First-principles data

| compound | symmetry | case | functional | Os isomer shift relative to a ¹⁸⁹Ir source [mm/s] |
|---|---|---|---|---|
| Ra2AmOsO6 | Fm-3m | 189Os Mössbauer spectrum | DFT-r2SCAN | 0.15 |